- MgP<sub>3</sub>Rh<sub>4</sub>Sr<sub>2</sub> (space group P-4m2, No. 115): r2SCAN incompressibility 127 GPa
- Sr8RhPt2 (space group C2/m): r2SCAN principal component of the electric field gradient at the rhodium site -2.66 ×10²¹ V/m², EFG asymmetry parameter η at the Rh site 0.31
- AlS<sub>8</sub>Ti<sub>2</sub>V<sub>2</sub> (space group Imm2, No. 44): r2SCAN slope of E<sub>g</sub> versus pressure -21.1 meV/GPa, calculated band-gap deformation potential dE_g/d ln V 1.50 eV, calculated volume deformation potential of the minimum direct band gap 1.50 eV, fractional change in magnetic moment per fractional change in volume 0.21, bulk modulus −V(∂P/∂V) 70.9 GPa
- AlAsGaIn<sub>2</sub>P<sub>3</sub> (space group Cm, No. 8), same cell size and shape as In<sub>2</sub>GaAlP<sub>3</sub>Sb: r2SCAN (remark: without LO-TO splitting) highest Γ-point phonon frequency 362 cm-1
- AlCs<sub>2</sub>ScTe<sub>4</sub> (space group C2, No. 5): r2SCAN min. Te–1NN distance 2.638 Å, distance from Te to its farthest first-shell neighbor 2.772 Å
- AgGaS<sub>5</sub>Zn<sub>3</sub> (space group P1, No. 1), Al<sub>Zn</sub> center, under growth conditions most conducive to the defect, on the 1a site at (0.5, 0.34, 1.0): r2SCAN with HSE06 band edges defect formation energy with E<sub>F</sub> halfway between the VBM and CBM 0.16 eV
- AgGaTe<sub>2</sub> (space group P-4m2, No. 115): HSE06+SOC intrinsic thermopower at 300 K with a scattering rate proportional to the density of states -497 μV/K, intrinsic thermopower at 600 K with a scattering rate proportional to the density of states -275 μV/K, intrinsic thermopower at 900 K with a scattering rate proportional to the density of states -191 μV/K
- Ba<sub>5</sub>Cd<sub>2</sub>O<sub>2</sub>Sb<sub>4</sub> (space group C2/m, No. 12): r2SCAN r2SCAN gap without SOC 0.17 eV